Simulation summary

LuNi₂In (Fm3̄m); a learned potential, Reuss's bound at 300 K, on a structure that the potential relaxed and DFT didn't; MLFF Reuss bound on the bulk modulus at room temperature 112.2 GPa
Sr₃HfBi₅ (P6₃/mcm); a learned potential, Reuss's bound at 300 K, on a structure that the potential relaxed and DFT didn't; MLFF Reuss bound on the bulk modulus at room temperature 37.1 GPa